Calculated properties

Tb5Mn2O12 [C2/m]
functional: r²SCAN+U
nearest-neighbour Mn–O distance: 1.87 angstrom
nearest-neighbour Tb–O distance: 2.29 angstrom

MoCo2Zn [P4/mmm, #123]
functional: DFT (r2SCAN)
nearest-neighbour Co–Zn distance: 2.53 angstrom
nearest-neighbour Mo–Co distance: 2.58 angstrom

AgAu7Ga2 [I4/mmm, #139]
functional: DFT (r2SCAN)
nearest-neighbour Au–Ga distance: 2.62 angstrom
nearest-neighbour Ag–Au distance: 2.92 angstrom
shortest Au–Au distance: 2.92 angstrom

La2ScAu3Al4 [P-4m2, #115]
functional: DFT (r2SCAN)
nearest-neighbour Au–Al distance: 2.55 angstrom
nearest-neighbour Sc–Al distance: 2.79 angstrom
nearest-neighbour La–Al distance: 3.31 angstrom

Hg2IrBr8 [C2/m]
functional: r²SCAN+rVV10
nearest-neighbour Ir–Br distance: 2.46 angstrom
nearest-neighbour Hg–Br distance: 2.72 angstrom

ammonium pentazolate (NH4N5) [Pcca, #54]
functional: r²SCAN+rVV10
nearest-neighbour N–H distance: 1.03 angstrom
shortest N–N distance: 1.31 angstrom

MgRh5 [Cm, #8]
functional: DFT (r2SCAN)
nearest-neighbour Mg–Rh distance: 2.62 angstrom
shortest Rh–Rh distance: 2.62 angstrom

Rb3ScSb2 [Ibam, #72]
functional: r²SCAN+rVV10
nearest-neighbour Sc–Sb distance: 2.89 angstrom
nearest-neighbour Rb–Sb distance: 3.63 angstrom

Cu2CoFe3(PO4)6 [P1, #1]
functional: r²SCAN+U
nearest-neighbour P–O distance: 1.50 angstrom
nearest-neighbour Co–O distance: 1.84 angstrom
nearest-neighbour Fe–O distance: 1.87 angstrom
nearest-neighbour Cu–O distance: 1.98 angstrom

Rb3PaSn2Te6 [C2/m, #12]
functional: r²SCAN+rVV10
nearest-neighbour Pa–Te distance: 3.02 angstrom
nearest-neighbour Sn–Te distance: 3.18 angstrom
nearest-neighbour Rb–Te distance: 3.60 angstrom

NiRh4Ir [C2/c, #15]
functional: DFT (r2SCAN)
shortest Rh–Rh distance: 2.63 angstrom
nearest-neighbour Ni–Ir distance: 2.65 angstrom
nearest-neighbour Rh–Ir distance: 2.65 angstrom

Ta2NbMoS8 [Pmm2, #25]
functional: r²SCAN+rVV10
nearest-neighbour Mo–S distance: 2.43 angstrom
nearest-neighbour Ta–S distance: 2.45 angstrom
nearest-neighbour Nb–S distance: 2.47 angstrom

SrYbSi4N7 [P63mc, #186]
functional: DFT (r2SCAN)
nearest-neighbour Si–N distance: 1.70 angstrom
nearest-neighbour Yb–N distance: 2.27 angstrom
nearest-neighbour Sr–N distance: 2.93 angstrom

TaFe9Al2 [P4/mmm, #123]
functional: DFT (r2SCAN)
nearest-neighbour Fe–Al distance: 2.54 angstrom
shortest Fe–Fe distance: 2.54 angstrom
nearest-neighbour Ta–Fe distance: 2.54 angstrom

CaTi2N3 [Immm, #71]
functional: DFT (r2SCAN)
nearest-neighbour Ti–N distance: 1.93 angstrom
nearest-neighbour Ca–N distance: 2.66 angstrom

SrLaAl4 [F-43m, #216]
functional: DFT (r2SCAN)
shortest Al–Al distance: 2.88 angstrom
nearest-neighbour La–Al distance: 3.39 angstrom
nearest-neighbour Sr–Al distance: 3.39 angstrom